Computed values

r²SCAN+rVV10 gives amorphous 71.7SiO2·21.4TiO2·7Li2O (remark: a learned potential made the glass; this method failed its lab check; its conductivities tend to be low) an Allen–Feldman thermal conductivity κAF at 300 K of 0.898 W m-1 K-1 and a thermal diffusivity coefficient at 300 K of 0.477 mm²/s.